Computed values

r2SCAN+rVV10 run on PuMgCsTe3 (Cmcm, orthorhombic) finished: hole mass (along c) = 0.29 m_e, hole mass (along a) = 1.3 m_e, hole mass (along b) = 14 m_e
r2SCAN run on Li2YSbS4 (Imma) finished: hole mass (along c) = 0.27 m_e, hole mass (along b) = 0.58 m_e, hole mass (along a) = 1.1 m_e